Rb3TlAt4 (R-3m, no. 166) was studied in r2SCAN+rVV10, where its net magnetic moment equals 0.00 μB/formula unit.

Within r²SCAN, La2MnIr3Ge4 (P-4m2) is found to have a net magnetic moment of 0.00 μB/formula unit.

Within HSE06, AgPb3SiSe4Br3 (P63, no. 173) is found to have a net magnetic moment of 0.00 μB/formula unit.

BaGeO3 (P63/mmc, no. 194) was studied in r2SCAN+rVV10, where its net magnetic moment equals 0.00 μB/formula unit.

Within HSEsol, Sr2Ti3O8 (C2/m, no. 12) is found to have a net magnetic moment of 0.00 μB/formula unit.

CsNbMo2S6 (P-62m) was studied in r2SCAN+rVV10, where its net magnetic moment equals 0.00 μB/formula unit.

CaCoIn5 (P4/mmm) was studied in r²SCAN, where its net magnetic moment equals 0.00 μB/formula unit.

Within r²SCAN, TlTaS3 (P63mc, no. 186) is found to have a net magnetic moment of 0.00 μB/formula unit.